Task: estimate the hybrid DFT (HSE06) result for ZrMoN (P31m) (remark: doubtful: it includes the strain energy of another functional's geometry).
Answer: formation energy per atom -0.86 eV/atom

Task: estimate the optB86b-vdW result for URuIn5 (P4/mmm) (remark: not the ground state; doubtful: it includes the strain energy of another functional's geometry).
Answer: formation energy per atom -0.03 eV/atom

Q: What does MS-PBEl give for MgK2ZnF6 (Fm-3m)?
A: The formation energy per atom is -2.82 eV/atom.

Q: What does r2SCAN+rVV10 give for AgMo(PO4)F2 (P21/m)?
A: The formation energy per atom is -2.08 eV/atom.

Task: estimate the DFT-PBEsol result for MgCd3OTe3 (Pm).
Answer: formation energy per atom -0.58 eV/atom

Task: estimate the DFT (r2SCAN) result for SrRhAl3 (P4/nmm).
Answer: formation energy per atom -0.59 eV/atom

Task: estimate the DFT (r2SCAN) result for PuGa3 (P63/mmc).
Answer: formation energy per atom -0.47 eV/atom

Task: estimate the revPBE result for mullite-type Bi2Fe4O9.
Answer: formation energy per atom -1.15 eV/atom

Task: estimate the MACE-MPA-0 (machine-learned potential) result for CaCoNiGa2 (P42/mmc).
Answer: formation energy per atom -0.36 eV/atom

Q: What does MACE-MPA-0 (machine-learned potential) give for YLu (P-6m2) (superlattice, 1/1 stacking)?
A: The formation energy per atom is 0.01 eV/atom.

Task: estimate the DFT (r2SCAN) result for Hf3Ta7C6 (Pm).
Answer: formation energy per atom -0.79 eV/atom

Measurements on CrCl3 (C2/m) find a formation enthalpy of -136.2 kcal/mol (violet form).
Task: estimate the revTPSS result for CrCl3 (C2/m).
Answer: formation energy per atom -1.19 eV/atom

Q: What does DFT (r2SCAN) give for Ti2InP (P-6m2)?
A: The formation energy per atom is -0.71 eV/atom.

Task: estimate the DFT (r2SCAN) result for LaGaGe (P3m1).
Answer: formation energy per atom -0.86 eV/atom

Task: estimate the DFT (r2SCAN) result for Sr2RuH6 (Fm-3m).
Answer: formation energy per atom -0.70 eV/atom

Q: What does DFT-PBEsol give for SnGe2SeTe2 (Cm)?
A: The formation energy per atom is -0.20 eV/atom.